{"compound": "trigonal HgMg3Se3Te", "space_group": "P3m1", "method": "r2SCAN", "conventional cell volume [Å³]": 228.8, "number of atoms in the cell": 8}
{"compound": "Ge2ZrHfO6", "space_group": "Pmm2", "method": "optB88-vdW", "conventional cell volume [Å³]": 141.3, "number of atoms in the cell": 10}
{"compound": "orthorhombic LiNO2", "space_group": "Imm2", "method": "MACE-MPA-0+D3(BJ) (machine-learned potential)", "conventional cell volume (Z = 2) [Å³]": 82.20}
{"compound": "Ti2CN", "space_group": "Pmmn", "method": "LDA", "conventional cell volume (Z = 2) [Å³]": 75.18}
{"compound": "triclinic C18H10Cl2O2Se2", "space_group": "P-1", "method": "MACE-MPA-0+D3(BJ) (machine-learned potential)", "conventional cell volume [Å³]": 407.9, "number of formula units Z": 1}
{"compound": "kiddcreekite (Cu6SnWS8)", "method": "PBEsol", "conventional cell volume [Å³]": 1231, "number of formula units Z": 4, "volume per atom [Å³]": 19.23}
{"compound": "tetragonal Y4IrAg3", "space_group": "P4/mmm", "method": "PET-OMat-S (machine-learned potential)", "conventional cell volume (Z = 1) [Å³]": 184.6, "volume per atom [Å³]": 23.08}
{"compound": "rhombohedral LaIr4Sn3Sb9", "space_group": "R3", "method": "r²SCAN+rVV10", "conventional cell volume (hexagonal axes, 51 atoms) [Å³]": 1218}
{"compound": "CaSc3Se4", "space_group": "Cmmm", "method": "r2SCAN", "conventional cell volume [Å³]": 344.3, "number of formula units Z": 2}
{"compound": "hexagonal SrM", "space_group": "P6_3/mmc", "method": "r²SCAN+D4", "conventional cell volume [Å³]": 679.0, "number of formula units Z": 2}
{"compound": "ScGaBiAlO6", "space_group": "R3", "method": "r2SCAN", "conventional cell volume (hexagonal axes) [Å³]": 325.8, "number of atoms in the cell": 30}
{"compound": "rhombohedral GaAl3O6", "space_group": "R-3", "method": "CHGNet 0.3.0 (machine-learned potential)", "conventional cell volume (hexagonal axes, 30 atoms) [Å³]": 289.9, "volume per atom [Å³]": 9.665}
{"compound": "fluorite-type magnesium difluoride", "method": "r2SCAN", "conventional cell volume [Å³]": 119.3, "number of atoms in the cell": 12, "volume per atom [Å³]": 9.944}
{"compound": "rhombohedral SiGe", "space_group": "R-3m", "method": "GFN1-xTB (tight binding)", "conventional cell volume (hexagonal axes) [Å³]": 276.4, "number of formula units Z": 6}
{"compound": "tetragonal BeAg2SiTe4", "space_group": "I-4", "method": "LAK", "conventional cell volume [Å³]": 476.2, "number of atoms in the cell": 16}
{"compound": "triclinic BaLuCr2O6", "space_group": "P1", "method": "PBE+U", "conventional cell volume [Å³]": 238.2, "number of atoms in the cell": 20}
{"compound": "orthorhombic YNi2Ge", "space_group": "Pnma", "method": "r2SCAN", "conventional cell volume (16 atoms) [Å³]": 251.2, "volume per atom [Å³]": 15.70}
{"compound": "Mn3Co4Al", "space_group": "P4/mmm", "method": "r2SCAN", "conventional cell volume (8 atoms) [Å³]": 91.12}
{"compound": "orthorhombic Ni4AuZn3", "space_group": "Pmma", "method": "r2SCAN", "conventional cell volume [Å³]": 195.7, "number of formula units Z": 2}
{"compound": "CaPd5", "space_group": "P6/mmm", "method": "r²SCAN+rVV10", "conventional cell volume [Å³]": 105.9, "number of atoms in the cell": 6, "volume per atom [Å³]": 17.65}
{"compound": "hexagonal Na2MgSn", "space_group": "P6_3/mmc", "method": "r2SCAN", "conventional cell volume (8 atoms) [Å³]": 220.5, "volume per atom [Å³]": 27.56}
{"compound": "orthorhombic SrSn3Ti4O12", "space_group": "Amm2", "method": "MACE-MPA-0+D3(BJ) (machine-learned potential)", "conventional cell volume (40 atoms) [Å³]": 553.1}
{"compound": "orthorhombic NiPt5", "space_group": "Cmmm", "method": "r2SCAN", "conventional cell volume [Å³]": 176.5, "number of atoms in the cell": 12, "volume per atom [Å³]": 14.71}
{"compound": "monoclinic V2Mo2Si7Ge", "space_group": "Cm", "method": "PBEsol", "conventional cell volume [Å³]": 314.7, "number of formula units Z": 2}